ReNiSn [F$\bar{4}$3m, #216] by r2SCAN meta-GGA → volume of the conventional unit cell 205.8 Å³, number of formula units Z 4, volume per atom 17.15 Å³
rock salt niobium(IV) carbide [Fm$\bar{3}$m, #225] by DFT (PBE) → volume of the conventional unit cell 89.89 Å³, number of atoms in the cell 8